{"compound": "(110)-oriented AlHgRbSe₃ surface", "space_group": "No. 14", "method": "r2SCAN meta-GGA", "surface ionization potential [eV]": 5.0}
{"compound": "InO₆RuSr₂", "space_group": "No. 225", "method": "r2SCAN meta-GGA", "EFG Vzz (O) [×10²¹ V/m²]": 8.49, "quadrupole asymmetry parameter for oxygen": 0.02, "modulus of the oxygen nuclear quadrupole coupling e²Qq/h [MHz]": 5.26, "highest O NQR frequency [MHz]": 1.58}
{"compound": "Hf5Ga2C3", "space_group": "R-3m", "method": "r2SCAN meta-GGA", "formation energy per atom [eV per atom]": -0.9}
{"compound": "ZnInAlO4", "space_group": "Cmcm", "system": "Mg on Al's site", "method": "r²SCAN with HSE06 band edges", "remark": "further charges may be stable", "PL FWHM (300 K, electron capture, initial charge 0) [eV]": 0.62}